DFT results

formula & space group & functional & result \\
\hline
VAu$_{4}$ & C2/m, monoclinic & PET-OMat-S (machine-learned potential) & volume of the conventional unit cell 171.3 Å³; number of atoms in the cell 10; volume per atom 17.13 Å³ \\
BeCdSi2P4 & I-4 & DFT (r2SCAN) & volume of the conventional unit cell (Z = 2) 302.4 Å³ \\
Ag3GeS4 & Pmn21 & DFT (r2SCAN) & volume of the conventional unit cell 357.1 Å³; number of formula units Z 2; volume per atom 22.32 Å³ \\
V$_{5}$Ir$_{4}$Pd & P4/mmm, tetragonal & PET-MAD-S 1.6 (machine-learned potential) & volume of the conventional unit cell 137.9 Å³; number of formula units Z 1 \\
LaRuCoAs$_{2}$ & I-4m2, tetragonal & hybrid DFT (HSE06) & volume of the conventional unit cell (10 atoms) 180.0 Å³ \\
ZrN & P63/mmc & PET-MAD-S 1.6 (machine-learned potential) & volume of the conventional unit cell 48.07 Å³; number of atoms in the cell 4 \\
Zn$_{5}$CrSn$_{5}$N$_{12}$ & Pc, monoclinic & DFT (r2SCAN) & volume of the conventional unit cell 626.1 Å³; number of atoms in the cell 46 \\
zircon-type lutetium phosphate & I4$_{1}$/amd, tetragonal & PET-OMAD-S (machine-learned potential) & volume of the conventional unit cell 281.0 Å³; number of formula units Z 4 \\
BaSnO$_{2}$ & R3m, rhombohedral & SevenNet-0 (machine-learned potential) & volume of the conventional unit cell (hexagonal axes, Z = 3) 262.7 Å³ \\
NbSb & P213 & HISS & volume of the conventional unit cell 156.3 Å³; number of atoms in the cell 8 \\
Pd$_{6}$Cu$_{3}$AgSb$_{2}$ & Cm, monoclinic & DFT-PBEsol & volume of the conventional unit cell (Z = 2) 358.5 Å³; volume per atom 14.94 Å³ \\
Tl4Pa5O15 & P4/mmm & DFT (r2SCAN) & volume of the conventional unit cell 413.3 Å³; number of formula units Z 1; volume per atom 17.22 Å³ \\